First-principles data

According to VASP (PBEsol), aluminum-doped 4H-SiC with a doping concentration of 10^17 cm⁻³, annealed at 1200 °C after growth at 1400 °C, an anion share of 0.5 and a hydrogen pressure of 10^−1 bar (remark: hydrogen from H2 or its compound with the anion, whichever gives it the lower chemical potential) has a log10 of the holes per cm³ of 16.73 and a supersaturation of -1.30 eV.
According to HSE (33% exact exchange) defect energies in mass action, CuI doped with lithium (10^15.1 cm⁻³) and cadmium (10^15 cm⁻³) at a growth temperature of 285 °C and an anion share of 1 has a log10 of the holes per cm³ of 20.71, a log10 of the compensating charge per cm³ of 12.1, a log10 of the solubility per cm³ of 20.59 and a supersaturation of -0.357 eV.
According to our DFT code (r2SCAN), diamond (C) containing 10^18.82 B atoms/cm³, synthesized in 10^−1 bar of hydrogen at 1100 °C and subsequently heat-treated at 700 °C (remark: hydrogen from H2 or its compound with the anion, whichever gives it the lower chemical potential) has a log10 of the holes per cm³ of 17.59 and a supersaturation of -0.252 eV.
At the VASP (PBEsol) level, WS2, doped with 10^20.4 cm⁻³ Nb, grown at 700 °C with anion share 0.7 shows a log10 of the holes per cm³ of 20.40 and a supersaturation of -0.117 eV.
According to HSE (25% exact exchange, 33% in cubic BN) defect energies in mass action, a crystal of BAs grown at anion share 0.5 and a temperature of 900 °C, with beryllium doping of 10^19.6 per cm³ has a log10 of the holes per cm³ of 19.60, a log10 of the solubility per cm³ of 19.02 and a supersaturation of 0.276 eV.
At the VASP (PBEsol) level, a crystal of SnS grown at anion share 1 and a temperature of 550 °C, with thallium doping of 10^19.55 per cm³ shows a log10 of the holes per cm³ of 19.91, a log10 of the compensating charge per cm³ of 13.26, a log10 of the solubility per cm³ of 20.68 and a supersaturation of -0.414 eV.
At the VASP (PBEsol with hybrid band edges) level, a crystal of WSe2 grown at anion share 0.55 and a temperature of 1100 °C, with tantalum doping of 10^20.7 per cm³ shows a log10 of the holes per cm³ of 20.70, an acceptor level of 0.158 eV and a supersaturation of -0.0928 eV.
At the DFT code (r2SCAN) level, a crystal of SnSe grown at anion share 1 and a temperature of 310 °C, with sodium doping of 10^19.08 per cm³ shows a log10 of the holes per cm³ of 19.47, an acceptor level of 0.00104 eV and a supersaturation of -0.184 eV.
At the VASP (PBEsol) level, a crystal of ZnTe grown at anion share 0.4 and a temperature of 650 °C, with phosphorus doping of 10^19.3 per cm³ shows a log10 of the holes per cm³ of 19.30, an acceptor level of 0.0447 eV and a supersaturation of -0.148 eV.
At the DFT code (r2SCAN) level, a crystal of MoS2 grown under hydrogen at 10^−2.5 bar, anion share 0.7 and a temperature of 1100 °C, with niobium doping of 10^20.7 per cm³ (remark: hydrogen from H2 or its compound with the anion, whichever gives it the lower chemical potential) shows a log10 of the holes per cm³ of 20.70, a log10 of the compensating charge per cm³ of 12.74 and a supersaturation of -0.0898 eV.
According to our DFT code (r2SCAN), GaP doped to 10^19.3 cm⁻³ with beryllium, grown at 1000 °C in 10^−1 bar of hydrogen with the anion chemical potential a fraction 0.35 of the way from the anion-poor to the anion-rich limit, and subsequently annealed at 475 °C has a log10 of the holes per cm³ of 19.30 and a supersaturation of -0.486 eV.
At the VASP (PBEsol) level, a crystal of GaSb grown at anion share 0.6 and a temperature of 700 °C, with zinc doping of 10^20.18 per cm³ shows a log10 of the holes per cm³ of 20.18, an acceptor level of 0.0105 eV and a supersaturation of -0.399 eV.
According to VASP (PBEsol with hybrid band edges), CuInSe2 doped to 10^18 cm⁻³ with magnesium and prepared at a growth temperature of 950 °C, a copper share of 0.5 and an anion share of 0.8 has a log10 of the holes per cm³ of 13.03 and a log10 of the compensating charge per cm³ of 20.6.
At the VASP (PBEsol with hybrid band edges) level, InAs–GaAs alloy (6% GaAs) doped with Zn to 10^19.39 cm⁻³ and grown at 900 °C at anion share 0.53 shows a log10 of the holes per cm³ of 19.32, a log10 of the compensating charge per cm³ of 18.33, a log10 of the solubility per cm³ of 21.06 and a supersaturation of -0.338 eV.
At the HSE (33% exact exchange) defect energies in mass action level, GaAs doped to 10^16.87 cm⁻³ with magnesium, grown at 930 °C in 10^−2 bar of hydrogen with the anion chemical potential a fraction 0 of the way from the anion-poor to the anion-rich limit, and subsequently annealed at 500 °C shows a log10 of the holes per cm³ of 16.87, a log10 of the compensating charge per cm³ of 12.16 and a supersaturation of -0.685 eV.
At the VASP (PBEsol with hybrid band edges) level, ZnTe, doped with 10^19.1 cm⁻³ P, grown at 1000 °C with anion share 0.2 shows a log10 of the holes per cm³ of 19.08, an acceptor level of 0.0447 eV and a supersaturation of -0.152 eV.
At the DFT code (r2SCAN) level, cubic BN, doped with 10^18.95 cm⁻³ Be, grown at 1700 °C with anion share 1 shows a log10 of the holes per cm³ of 18.27, a log10 of the solubility per cm³ of 19.79 and a supersaturation of -0.662 eV.
At the DFT code (r2SCAN) level, a crystal of SnO grown at anion share 1 and a temperature of 610 °C, with sodium doping of 10^17.4 per cm³ shows a log10 of the holes per cm³ of 19.35 and a supersaturation of -0.565 eV.
At the DFT code (r2SCAN) level, a crystal of GaSb grown at anion share 0.8 and a temperature of 700 °C, with cadmium doping of 10^20.3 per cm³ shows a log10 of the holes per cm³ of 20.30, a log10 of the solubility per cm³ of 20.32 and a supersaturation of -0.0111 eV.
According to VASP (PBEsol with hybrid band edges), 4H-SiC, doped with 10^17.5 cm⁻³ Al, grown at 1850 °C with anion share 1 has a log10 of the holes per cm³ of 15.56, a log10 of the compensating charge per cm³ of 13.67, a log10 of the solubility per cm³ of 19.89 and a supersaturation of -1.62 eV.
At the DFT code (r2SCAN) level, germanium (dopant: aluminum, concentration: 10^20.2 atoms/cm³, growth temperature: 600 °C) shows a log10 of the holes per cm³ of 20.20 and a supersaturation of -0.278 eV.
At the VASP (PBEsol with hybrid band edges) level, a crystal of ZnTe grown at anion share 0.5 and a temperature of 700 °C, with arsenic doping of 10^17.9 per cm³ shows a log10 of the holes per cm³ of 17.76, an acceptor level of 0.0495 eV, a log10 of the compensating charge per cm³ of 14.1 and a supersaturation of -0.216 eV.
At the DFT code (r2SCAN) level, GaAs, doped with 10^19.21 cm⁻³ Be, grown at 950 °C with anion share 0.45 and 10^−1 bar of hydrogen, annealed at 550 °C shows a log10 of the holes per cm³ of 19.21, an acceptor level of 0.0202 eV, a log10 of the compensating charge per cm³ of 13.23 and a supersaturation of -0.808 eV.
At the DFT code (r2SCAN) level, Si, doped with 10^16.95 cm⁻³ Zn, grown at 900 °C shows a log10 of the holes per cm³ of 16.91 and a supersaturation of 0.296 eV.